compound, symmetry, case, theory, remark, result, observed
ceria (CeO2), Fm-3m, at 5 GPa, LDA, doubtful, electron effective mass 3.09 m_e, -
NaOH·3H₂O, "Cm, No. 8", -, r2SCAN+rVV10, -, mass density 1.62 g/cm^3; formation energy with respect to competing phases 21 meV atom⁻¹; E_coh per atom 3.58 eV atom⁻¹, -
RaBe₃O₄, "P6̄2c, No. 190", -, HSE06, -, calculated minimum direct band gap 5.59 eV, -
Hg₂SnF₆, "P1̄, No. 2", -, r2SCAN+rVV10, -, net magnetization 0.00 Bohr magnetons per atom, -
LaEuN₂, "R3̄m, No. 166", -, r²SCAN, -, mass density 7.61 g/cm^3; formation energy with respect to competing phases 32 meV atom⁻¹; E_coh per atom 5.20 eV atom⁻¹; total DOS at the Fermi energy 0.81 per eV per atom, -
RbNaCoO₃, "P2₁/m, No. 11", -, r2SCAN+U, -, calculated minimum direct band gap 1.76 eV, -
V₃AsN, "Cmcm, No. 63", "double counting: fixed, kelvin: 600", "PBEsol+DMFT at 600 K with a fixed double counting, paramagnetic", -, "charge gap of the paramagnetic DMFT solution 0.0 eV; ratio of the DMFT effective mass to the band mass 1.3; DMFT Sommerfeld coefficient per mole of formula units 14.9 mJ/(mol K²); max. long-lived local moment mz (DMFT, PM phase) 0.3 Bohr magnetons; largest DMFT instantaneous local moment m_inst along the spin quantisation axis 1.87 Bohr magnetons", "V3AsN (filled Re3B type, Cmcm): band gap 0 eV (a metal, no gap)"
AlB₂N₂P, "I4̄m2, No. 119", -1.2% biaxial strain parallel to (001), PBE, -, electron effective mass 0.35 m_e, -